compound	symmetry	theory	result
tetragonal ZrVC2	P4/mmm, tetragonal	DFT-LDA	volume 11 Å³ per atom
cubic Cs2AgFeF6	Fm-3m, cubic	r2SCAN meta-GGA	volume 17 Å³ per atom
monoclinic SnI2O6F2	P2_1, monoclinic	r²SCAN+rVV10	density 5.29 g/cm³; energy above competing phases -23 meV/atom; cohesive energy 3.38 eV/atom
K2AgVS4	Fddd	r²SCAN+rVV10	energy given off on taking up O2 4.73 eV per molecule; mass that the first step takes up as O2 25.2 %